DFT results

gallium(III) sulfide (Imm2) by PBEsol on HSE06 bands+SOC -> electron mobility averaged over all directions at 300 K 225.8 cm2/V·s, Tr(μh)/3 at T = 300 K 12.95 cm2/V·s; vs measured: Ga2S3 (β, hexagonal, P63mc): electron mobility = 28 cm²/(V s)
SiGe (Imm2), at 2 GPa by PBEsol on HSE06 bands+SOC (remark: doubtful) -> electron mobility averaged over all directions at 300 K 4663 cm2/V·s, Tr(μh)/3 at T = 300 K 1798 cm2/V·s
GaBP2 (P-4m2) by PBEsol on HSE06 bands+SOC -> electron mobility averaged over all directions at 300 K 1308 cm2/V·s, μn (∥ c, T = 300 K) 1951 cm2/V·s, electron mobility μe at 300 K averaged over directions normal to the stress axis 1469 cm2/V·s, Tr(μh)/3 at T = 300 K 724.8 cm2/V·s, in-plane (ab) hole mobility at 300 K 683.0 cm2/V·s, longitudinal hole mobility μh (along the stress, T = 300 K) 683.0 cm2/V·s